1. W₈VNb₂ (C2/m): r2SCAN meta-GGA E_above_hull 17 meV atom⁻¹, atomisation energy per atom 7.44 eV atom⁻¹, N(E_F) 0.39 per eV per atom, γ_band 10.1 mJ/(mol K²), density 16.15 g cm⁻³, SOC-corrected formation energy -0.045 eV atom⁻¹
2. hcp rhenium (Re) (P6₃/mmc): DFT (PBEsol) average linear thermal expansion coefficient at 300 K 5.494 ppm/K, Grüneisen parameter at 300 K 2.362, heat capacity at constant pressure (300 K) 24.82 J/(mol K), S(298.15 K) 36.57 J/(mol K); vs measured: linear thermal expansion coefficient 6.7 10⁻⁶/K (hcp), Grüneisen parameter 2.44, heat capacity 25 J/(mol K) (hcp), standard entropy 36.48 J/(mol K) (298 K)
3. MoZr₂Mg (P4/mmm): PBEsol+DMFT Sommerfeld coefficient γ 8.828 mJ/(mol K²)
4. Zn₂MoO₇Te (P2₁): r2SCAN meta-GGA vib. entropy (50 K) 28 J/(mol K), vib. entropy (100 K) 81 J/(mol K), vib. entropy (200 K) 180 J/(mol K), vib. entropy (298 K) 257 J/(mol K), vib. entropy (600 K) 421 J/(mol K), vib. entropy (1000 K) 554 J/(mol K)